Calculations on Bi on Si's site in beta-Si3N4 (P63/m) with r²SCAN with HSE06 band edges yield a 0–0 transition energy for electron capture starting from charge state 0 of 3.86 eV, a relaxation energy E_rel (electron capture, initial charge 0) of 0.92 eV, a mean phonon energy Eph for capture of an electron by the 0 charge state of 96 meV, a Huang–Rhys factor (lower bound) for electron capture in the 0 charge state of 9.6, a classical electron capture barrier for charge state 0 of 2.35 eV and a peak photon energy emitted if electron capture by the 0 charge state is radiative of 2.94 eV.